V4SnSiC2 (P-6m2) was studied in DFT (r2SCAN), where its states at the Fermi level equals 0.62 per eV per atom.
Within DFT (r2SCAN), Ti2CrRh (#123) is found to have a bulk modulus of 168 GPa.
When SiC (6H, P63mc) is measured, the thermal conductivity is 4.9 W/(cm K) (300 K). Within Boltzmann equation in the hybrid HSE06, 8H-SiC (#186) is found to have a share of the lattice thermal conductivity that is tunnelling between modes at 300 K by the Boltzmann equation in HSE06 of 0.26 %, a ratio of the best direction's lattice thermal conductivity to the worst's at 300 K by the Boltzmann equation in HSE06 of 1.51, a lattice thermal conductivity in its worst direction at 300 K by the Boltzmann equation in HSE06 of 286.96 W/(m K), a mean width of the phonons, as a share of their frequency, at 300 K by the Boltzmann equation in HSE06 of 0.12 % and a mean lattice thermal conductivity in HSE06 at 300 K of 384.3 W/(m K).
Within r2SCAN+D3(BJ), C5H13N3O3 (#2) (-2% biaxial strain in the (001) plane) (remark: doubtful) is found to have a mean electron mass of 7.69 m_e.
Within DFT (PBEsol), Mn2N (#58) is found to have a lowest optical phonon at the zone centre (negative if imaginary) of 145.5 cm⁻¹.
Y2CoGa2 (#12) was studied in DFT (r2SCAN), where its shear modulus equals 44.4 GPa, its Young's modulus equals 111 GPa, its Poisson ratio equals 0.25, its density equals 6.05 g/cm³, its hydrostatic bulk modulus equals 74.7 GPa and its universal anisotropy index equals 0.38.
Within DFT (r2SCAN), Mg6ZnIn2 (#189) is found to have a resistivity times mean free path along worst axis of 15.4 ×10⁻¹⁶ Ω m².
Within DFT (PBEsol), Zn6SSe2Te3 (Pm) (+3% biaxial strain in the (001) plane) is found to have a lattice constant a of 7.319 Å, a lattice constant b of 4.239 Å, a lattice constant c of 9.857 Å, a density of 5.241 g/cm³, a mean distance to the nearest neighbour of 2.476 Å and a shortest distance from Te to its first shell of neighbours of 2.596 Å.
Within r2SCAN+rVV10, C14H10N2O5Zn (#13) is found to have a quadrupole coupling size (Zn) of 16.1 MHz and a highest NQR line (Zn) of 4.62 MHz.
SrMgAl4 (#191) (+1% uniaxial strain along [11-20]) was studied in hybrid DFT (HSE06), where its density of states within about 0.2 eV of the Fermi level equals 0.395 states/eV per atom.
Within DFT (r2SCAN), Mo2Sb3 (#12) is found to have a shear modulus of 69.7 GPa, a Young's modulus of 173 GPa, a Poisson ratio of 0.24, a density of 8.71 g/cm³, a hydrostatic bulk modulus of 110 GPa and a universal anisotropy index of 0.71.
Y6Hg2AlIn3 (#107) was studied in hybrid DFT (HSE06), where its density of states within about 0.4 eV of the Fermi level equals 0.485 states/eV per atom.
Within DFT (r2SCAN), SrAg6P2 (#123) is found to have a mean Bader charge (Sr) of 1.43 e, a mean Bader charge (Ag) of 0.01 e and a mean Bader charge (P) of -0.74 e.
Ti2Rh4Zn3 (#164) was studied in DFT (r2SCAN), where its electrons per atom (filled shells, Ti 3d) equals 2.8, its band centre from the Fermi level (filled shells, Ti 3d) equals -2.61 eV, its electrons per atom (filled shells, Rh 4d) equals 8.5, its band centre from the Fermi level (filled shells, Rh 4d) equals -2.85 eV, its electrons per atom (filled shells, Zn 3d) equals 10 and its band centre from the Fermi level (filled shells, Zn 3d) equals -7.28 eV.
Within DFT (r2SCAN), Zr4NS5 (#12) is found to have an elastic constant (C46) of -9.3 GPa.
Within r2SCAN+rVV10, C30H28Co2N6O10 (#2) is found to have a volume of 9.3 Å³/atom.
Bi3Te2Se2 (#12) was studied in r2SCAN+rVV10, where its mean Bader charge (Bi) equals 0.86 e, its mean Bader charge (Te) equals -0.59 e and its mean Bader charge (Se) equals -0.69 e.
AuSiF6 (P-1) (at 300 K) was studied in r2SCAN+rVV10, where its cubic forces at classical thermal displacements percent of harmonic equals 16.
a P63/mmc Os(0001)/Fm-3m CdO(100) Schottky contact was studied in r2SCAN+rVV10 with HSE06 band edges (remark: this method failed a lab check: a barrier's change between two metals on one substrate), where its electron barrier equals -1.07 eV and its hole barrier equals 1.95 eV.
The (0001) face of Y6IrO12 (#148) (top layer 3 O, then 3 O and 3 Y) was studied in DFT (r2SCAN), where its filled surface states above valence top equals 0.26 eV and its tensile surface stress averaged over directions equals 2.0 N/m.
Within DFT (r2SCAN), Ta2AuC (P63/mmc) is found to have a states at the Fermi level per eV per atom of its element (Ta 5d) of 0.70, a states at the Fermi level per eV per atom of its element (Au 5d) of 0.16 and a states at the Fermi level per eV per atom of its element (C 2p) of 0.085.
YCoP2 (I-4m2) was studied in DFT-LDA, where its calculated band gap equals 0.00 eV.
Within DD-PBE0, a S substitutional on Se in KAg3ZrSe4 (#215) (1 in 16) is found to have a calculated widest gap near the Fermi level of 2.522 eV and a calculated gap between filled and empty levels of 2.522 eV.
Within r2SCAN+rVV10, glassy Si0.67La0.2Al0.13O1.84 (remark: a learned potential made the glass) is found to have a density of 3.23 g/cm³.
Within DFT (PBEsol), a Pt substitutional on Rh in RhBO3 (#167) (1 in 8) is found to have a net spin moment of the cell of 0.929 μB and a largest spin moment on one atom of 0.307 μB.
the P-3m1 CaMg2As2(0001)/P-3m1 CaCd2As2(0001) heterojunction, coincidence cell 2 was studied in r2SCAN+rVV10 with HSE06 band edges, where its valence offset (film less substrate) equals -0.642 eV and its conduction offset (film less substrate) equals 0.296 eV.
Within r2SCAN+rVV10, Bi2OSe2 (#36) is found to have a mean electron mass of 0.36 m_e.
Within r2SCAN + spin-orbit coupling, Mg3As2 (#206) is found to have a valence split off energy of 0.27 eV, a valence spin splitting of 0.00 meV, a valence spin splitting coefficient α of 0.00 eV Å, a conduction spin splitting of 0.00 meV and a conduction spin splitting coefficient α of 0.00 eV Å.
Mg14CoFeO16 (#47) was studied in r2SCAN+U, where its largest spin moment within a sphere equals 3.42 μB.
Within GW (G0W0@HSE06), CaAsP2 (P-1) is found to have a calculated least direct gap of 0.56 eV, a quasiparticle weight at valence top of 0.76 and a quasiparticle weight at conduction bottom of 0.77.
Within r2SCAN+rVV10, K2NpPuSe4 (#10) is found to have a mean Bader charge (K) of 0.80 e, a mean Bader charge (Np) of 1.81 e, a mean Bader charge (Pu) of 1.73 e and a mean Bader charge (Se) of -1.28 e.
AlB2-type CaSi2 was studied in DFT (r2SCAN), where its lowest optical phonon at the zone centre (negative if imaginary) equals -52.74 cm⁻¹.